Calculated properties

According to r2SCAN, Pt₃Ir₃Zr₁₀ [P-62m] (remark: metallic, and in good metals electrons carry most of the heat) has a longitudinal sound velocity vL of 4.49 km s⁻¹, a transverse wave speed cT of 1.97 km s⁻¹, an average speed of sound of 2.22 km s⁻¹, a Debye temperature (ΘD) of 246 K and a minimum phonon thermal conductivity of 0.65 W/m-K.
According to r²SCAN + spin-orbit coupling, p-type carriers in BiSe₂ (bismuth diselenide) [C2/m] (remark: The undoped crystal's own electrons and holes change the coefficient by 10 μV/K or more up to 10¹⁸ per cm³ at 600 K and up to 10¹⁹ at 900 K, and the second set's often at heavier doping and lower temperature too. Those values hang on the gap, and on giving electrons and holes the same relaxation time. r2SCAN usually makes a gap too narrow. HSE06 gives these bands a gap of 0.70 eV) has a highest power factor normalised by the relaxation time at 300 K with a Seebeck coefficient of magnitude no less than 100 microvolts per K of 8.7 ×10¹⁰ W/(m K² s).
At the r2SCAN level, Sr3Rh2Au2Ge4 [Immm] shows a volume of 21.9 Å3/atom.
According to HSE06 + spin-orbit coupling, CdHg₂MgTe₄ [I-42m] has an intrinsic electrical conductivity in the a direction divided by the relaxation time at 600 K of 0.00085 ×10¹⁸ per Ω m s, an intrinsic electrical conductivity in the a direction divided by the relaxation time at 900 K of 0.024 ×10¹⁸ per Ω m s, an intrinsic electrical conductivity in the c direction divided by the relaxation time at 600 K of 0.00078 ×10¹⁸ per Ω m s and an intrinsic electrical conductivity in the c direction divided by the relaxation time at 900 K of 0.022 ×10¹⁸ per Ω m s.
At the r2SCAN level, NbTiAs [Pnma] shows a Ti 3d PDOS per atom integrated over occupied states of 2.9, an EF-referenced center of mass of the occupied Ti 3d partial DOS of -1.98 eV, a Nb 4d PDOS per atom integrated over occupied states of 4.5, an EF-referenced center of mass of the occupied Nb 4d partial DOS of -2.62 eV, an As 4s PDOS per atom integrated over occupied states of 1.5 and an EF-referenced center of mass of the occupied As 4s partial DOS of -12.42 eV.
At the r2SCAN level, RbNiC₂N₂Cl [I4/mmm] shows a volume of 19.5 Å3/atom.
At the r2SCAN level, AcTl₄LiO₈ [R3m] shows a volume of 15.7 Å3/atom.
According to r2SCAN, Ti₂MnSe₄ [C2/m] has a logarithmic volume derivative of the magnetic moment of 0.59 and a bulk modulus of elasticity of 61.6 GPa.